rock-salt CaTe [Fm-3m] (+1.5% biaxial strain in the (110) plane) was studied in vdW-DF-cx, where its theoretical E<sub>g</sub> (direct) equals 2.734 eV. Within HSE, GaCuCl<sub>4</sub> [I-4] is found to have a theoretical E<sub>g</sub> (direct) of 3.946 eV. Within PBEsol0, 4H-Ge [P63/mmc] (+1.5% shear strain between [0001] and [11-20]) is found to have a theoretical E<sub>g</sub> (direct) of 1.042 eV. elpasolite LuNaCs<sub>2</sub>Br<sub>6</sub> was studied in HSE, where its theoretical E<sub>g</sub> (direct) equals 5.556 eV.